{"formula": "Ta5Si3", "sg": "Fmmm", "case": "neutral Ta vacancy (4-fold site), 32-atom cell, Si-rich", "xc": "TPSS", "remark": "doubtful: it includes the strain energy of another functional's geometry", "formation energy [eV]": 1.88}
{"formula": "NbIrSi", "sg": "Pnma", "case": "(010) surface, 7.6 Å film", "xc": "GGA-PBEsol", "work function [eV]": 4.79}
{"formula": "Ag1 Cd1 Rb1 S2", "sg": "P2₁/c", "xc": "r2SCAN+rVV10", "volume [Å³/atom]": 24.4}
{"formula": "Cl2 Hg2 P1", "sg": "C2/m", "xc": "r2SCAN+rVV10", "calculated least direct gap [eV]": 2.54}
{"formula": "wurtzite GaAs", "sg": "P6₃mc", "case": "Fe_Ga center, 12.5% Fe", "xc": "GGA-PBEsol", "remark": "doubtful: the moment doesn't fit the electron count, so bands are partly filled on this k-mesh", "net spin moment of the cell [μB]": 3.123, "largest spin moment on one atom [μB]": 2.616}
{"formula": "LuPt2Au", "sg": "P4/mmm", "xc": "r²SCAN", "density [g/cm³]": 18.37, "energy above competing phases [meV/atom]": 1, "cohesive energy [eV/atom]": 5.79, "states at Fermi level [per eV per atom]": 0.18}
{"formula": "GeSe2", "sg": "P-3m1", "case": "sheet, 4 layers", "xc": "optB88-vdW", "cleavage energy [J/m2]": 0.39}
{"formula": "AuCl", "sg": "I41/amd", "xc": "r2SCAN+rVV10", "density [g/cm³]": 7.95, "energy above competing phases [meV/atom]": 10, "cohesive energy [eV/atom]": 2.87, "measured": "density 7.8 g/cm³ (293 K, pycnometry), cohesive energy 129.2 kcal/mol (298 K)"}
{"formula": "C3 Ta1 Ti1 W1", "sg": "I4mm", "xc": "GGA-PBEsol", "remark": "without LO-TO splitting", "highest zone-center phonon frequency [cm-1]": 712}
{"formula": "In2NP", "sg": "R3m", "xc": "GGA-PBEsol", "calculated band gap [eV]": 0.00}
{"formula": "Ra2BiI", "sg": "Amm2", "xc": "r2SCAN+rVV10", "formation energy [eV/atom]": -1.35}
{"formula": "Ba3 Cl1 In1 S4", "sg": "I4/mcm", "xc": "r²SCAN", "density [g/cm³]": 4.48, "energy above competing phases [meV/atom]": -10, "cohesive energy [eV/atom]": 4.51}
{"formula": "H1 Rh1 Sc1", "sg": "P4/mmm", "xc": "PBEsol with the coupling to phonons", "Sommerfeld coefficient γ [mJ/(mol K²)]": 2.69}
{"formula": "C1 K2 N2", "sg": "C2/m", "xc": "PBE0", "formation energy [eV/atom]": -0.47}
{"formula": "NaBiV2O6", "sg": "I4mm", "xc": "r2SCAN+U", "calculated least direct gap [eV]": 1.89}
{"formula": "Ir2 Pt1 Rh1", "sg": "I4/mmm", "xc": "GGA-PBEsol", "resistivity times mean free path, ρλ (mean over directions) [10⁻¹⁶ Ω m²]": 4.018, "resistivity times mean free path, ρλ (in the basal plane) [10⁻¹⁶ Ω m²]": 3.952, "resistivity times mean free path, ρλ (along c) [10⁻¹⁶ Ω m²]": 4.155, "Poisson's ratio (Hill average)": 0.275, "longitudinal speed of sound in a polycrystal [km/s]": 5.377, "transverse speed of sound in a polycrystal [km/s]": 2.996}